PBEsol predicts that BaSeO3 (P2_1/m) has a volume of the unit cell (10 atoms) of 170.3 Å³.
r2SCAN gives IrIn2 (I4/mcm) a volume of the unit cell (12 atoms) of 241.8 Å³.
r2SCAN predicts that Hf4CN3 (Cmmm) has a volume of the unit cell of 189.2 Å³, a number of formula units Z of 2 and a volume per atom of 11.82 Å³.
PET-OMat-S (machine-learned potential) predicts that Ta3Nb2 (R-3m) has a volume of the unit cell (hexagonal axes) of 274.2 Å³, a number of atoms in the cell of 15 and a volume per atom of 18.28 Å³.
r2SCAN+rVV10 predicts that Zr3Ru4Bi (Im-3m) has a volume of the unit cell of 275.8 Å³ and a number of atoms in the cell of 16.
LDA predicts that AlB2As3 (Fmm2) has a volume of the unit cell of 484.9 Å³ and a number of formula units Z of 4.
r2SCAN+U predicts that LiNbO3-type LiTaO3 has a volume of the unit cell (hexagonal axes, Z = 6) of 315.3 Å³ and a volume per atom of 10.51 Å³.
LDA predicts that CdTiO3 (Imma) has a volume of the unit cell of 214.8 Å³, a number of atoms in the cell of 20 and a volume per atom of 10.74 Å³.
PBEsol predicts that W2Ti4C5Si (P3m1) has a volume of the unit cell of 133.6 Å³ and a number of atoms in the cell of 12.
LDA predicts that Ti4Al3 (P6/mmm) has a volume of the unit cell of 108.3 Å³ and a number of formula units Z of 1.
PET-MAD-S 1.6+D3(BJ) (machine-learned potential) gives Li4AsH (I41/a) a volume of the unit cell (Z = 4) of 351.5 Å³.
PBEsol predicts that 3C-GaP has a volume of the unit cell of 165.0 Å³, a number of formula units Z of 4 and a volume per atom of 20.62 Å³.
PBE predicts that chalcopyrite ZnGeP2 (I-42d) has a volume of the unit cell of 328.2 Å³, a number of atoms in the cell of 16 and a volume per atom of 20.51 Å³.
PBEsol gives BaSc2SnO6 (R32) a volume of the unit cell (hexagonal axes, 30 atoms) of 398.2 Å³.
r2SCAN predicts that Zn2In2GaGe (P1) has a volume of the unit cell of 119.5 Å³ and a number of formula units Z of 1.
r2SCAN predicts that NaAuTe (Cmcm) has a volume of the unit cell (12 atoms) of 355.0 Å³.